Simulation summary

According to PET-OMat-S (machine-learned potential), La2NbVO8 [I-4m2] has a unit cell volume of 390.3 Å³ and a number of formula units Z of 2.
At the PBEsol level, Zn2Sc3AlO8 [R-3m] shows a unit cell volume (hexagonal axes) of 471.6 Å³ and a number of atoms in the cell of 42.
According to B3LYP, MgBeGe2As4 [I-4] has a unit cell volume (16 atoms) of 368.3 Å³ and a volume per atom of 23.02 Å³.
According to PBE, Cs3Sc2Br9 [P-3m1] has a unit cell volume of 516.3 Å³ and a number of formula units Z of 1.
At the r2SCAN level, NbNi [Pmma] shows a unit cell volume of 56.14 Å³ and a number of formula units Z of 2.
According to LDA, WMo [Cmmm] has a unit cell volume of 61.20 Å³ and a number of atoms in the cell of 4.
According to PET-OMat-S (machine-learned potential), CdZn2P2 [C2/m] has a unit cell volume of 187.5 Å³, a number of atoms in the cell of 10 and a volume per atom of 18.75 Å³.
According to r2SCANh, NaCu2TaSe4 [Ama2] has a unit cell volume of 840.0 Å³ and a number of atoms in the cell of 32.
According to r2SCAN+U+rVV10, KIn2CrCl6 [P21/c] has a unit cell volume (Z = 2) of 544.0 Å³.
At the ωB97X level, Ag2ZnTiS4 [I-4] shows a unit cell volume of 361.0 Å³ and a number of formula units Z of 2.
According to r2SCAN+rVV10, HfTa2S4Se2 [P-3m1] has a unit cell volume (9 atoms) of 191.8 Å³.
According to PET-OMat-S (machine-learned potential), Ge3Sn3C2 [R3m] has a unit cell volume (hexagonal axes) of 490.9 Å³ and a number of atoms in the cell of 24.